r2SCAN with HSE06 band edges predicts that the point defect Mn_Sc in SrSc2S4 [Pnma, no. 62] (Wyckoff position 4c at (0.08, 0.25, 0.9), growth conditions giving the defect its lowest formation energy) has a charge-state -1 formation energy (E_F at the VB maximum) of 1.46 eV.
r2SCAN+rVV10 gives BaSrNI [R-3m, no. 166] (calculated at 300 K) a cubic force at classical thermal amplitudes (% of harmonic) of 18, a four-phonon percentage of the total scattering rate of heat-carrying phonons of 10 and a percentage of κ_lat carried by phonon coherences of 9.
r2SCAN+rVV10 predicts that PaOI [R-3m, no. 166] has a conduction-band effective mass parallel to the ab plane of 3.2 m₀ and an electron effective mass along c of 17 m₀.
r²SCAN gives SrIr2 [Fd-3m, no. 227] an average volume per atom of 19.0 Å^3/atom.